| formula | symmetry | case | theory | result |
|---|---|---|---|---|
| TiMo$_2$Si$_2$C$_5$ | No. 160 | indium at the titanium position (In$_\text{Ti}$), 1 in 4 | r2SCAN | a 3.166 Å; c 41.25 Å; average distance from the dopant site to its 4 nearest neighbors 2.168 Å; relative variation of the volume per atom 1.160 % |
| magnesium nickel iron oxide (MgNiFe4O8) | R3m, rhombohedral | - | r2SCAN+U shifted to the HSE06 gap | direct-transition absorption onset at α = 1 × 10⁴ cm⁻¹ 3.49 eV; calculated onset–gap separation (E$_{onset}$ − E$_{gap}$) 0.77 eV; direct-transition absorption onset at α = 10 × 10⁴ cm⁻¹ 3.72 eV; direct absorption coefficient at 589 nm 0.00 per μm; ideal solar cell efficiency for a 0.5 μm thick absorber with direct absorption only 1.0 % |
| WPtAu | P4/nmm | - | r2SCAN | ħω_p (intraband, unscreened) 5.68 eV; lowest principal unscreened plasma frequency 3.75 eV; plasmonic quality factor −ε$_1$/ε$_2$ at 633 nm 0.40; opaque-surface solar absorptance α$_{sol}$ 34 %; T$_{lum}$ (film thickness 10 nm) 17 %; energy width ΔE of the hyperbolic window 0.00 eV |
| BaInGaF6 | P3m1 | Si on Ga's site | r2SCAN with HSE06 band edges | (0/+1) defect level above the top of the valence band 3.89 eV; (0/+1) defect level below the bottom of the conduction band 0.92 eV; (-1/0) defect level above the top of the valence band 4.00 eV; (-1/0) defect level below the bottom of the conduction band 0.81 eV |